DFT results

[PET-OMAD-S (machine-learned potential)] Ca2Pt3Ag (space group R-3m): Voigt–Reuss–Hill shear modulus = 52.84 GPa, Young's modulus (Voigt–Reuss–Hill average) = 138.6 GPa, elastic stiffness c11 = 215.2 GPa, elastic stiffness c12 = 87.33 GPa, elastic stiffness c13 = 75.99 GPa, elastic stiffness c33 = 197.3 GPa
[SevenNet-l3i5 (machine-learned potential)] ordered Cd0.5Zn0.5SnSb2 (space group I-4): Voigt–Reuss–Hill shear modulus = 9.45 GPa, Young's modulus (Voigt–Reuss–Hill average) = 26.18 GPa, elastic stiffness c11 = 47.10 GPa, elastic stiffness c12 = 33.49 GPa, elastic stiffness c13 = 33.36 GPa, elastic stiffness c33 = 48.25 GPa